Simulation summary

Calculations on KUI2Br8 in P-1 with r2SCAN+rVV10 yield a unit cell volume of 478.7 Å³ and a number of formula units Z of 1.

Calculations on ScGaO3 in R32 with PBEsol yield a unit cell volume (hexagonal axes) of 319.3 Å³ and a number of atoms in the cell of 30.

Calculations on PbPdBN in P4/nmm with r2SCAN yield a unit cell volume of 120.0 Å³, a number of atoms in the cell of 8 and a volume per atom of 15.00 Å³.

With PBEsol, we obtain for Ca3Al2Si2 in Immm a unit cell volume of 333.0 Å³ and a number of formula units Z of 2.

With HSE06, we obtain for Zr2S in P-3m1 a unit cell volume (Z = 1) of 60.05 Å³ and a volume per atom of 20.02 Å³.

Calculations on InSb2Se4Br in C2/m with r2SCANh yield a unit cell volume (Z = 4) of 918.7 Å³.

Calculations on Mg2Rh4TlSn in R-3m with r2SCAN yield a unit cell volume (hexagonal axes, Z = 3) of 379.2 Å³.

With LDA, we obtain for hexagonal diamond Sn in P63/mmc a unit cell volume (4 atoms) of 135.2 Å³.

Calculations on YSc4InN6 in Cm with PET-OMat-S (machine-learned potential) yield a unit cell volume (Z = 2) of 296.3 Å³.

Calculations on In5GaP2Bi4 in C2 with PBEsol yield a unit cell volume of 769.7 Å³ and a number of formula units Z of 2.

Calculations on CsRbThPbS4 in P2/m with HSE06 yield a unit cell volume (Z = 1) of 249.7 Å³ and a volume per atom of 31.21 Å³.

Calculations on LaLuCu2O2Te2 in P4mm with PBEsol yield a unit cell volume of 148.7 Å³ and a number of atoms in the cell of 8.

With PBEsol, we obtain for YSc3In2N6 in Amm2 a unit cell volume (24 atoms) of 292.7 Å³ and a volume per atom of 12.20 Å³.

With HSE06, we obtain for Li2PtO3 in C2/m a unit cell volume of 221.6 Å³ and a number of atoms in the cell of 24.

Calculations on Ba2SrMg in Cmmm with SG4 yield a unit cell volume of 388.6 Å³ and a number of formula units Z of 2.

Calculations on fcc Mg with MEAM (force field) yield a unit cell volume (4 atoms) of 92.79 Å³.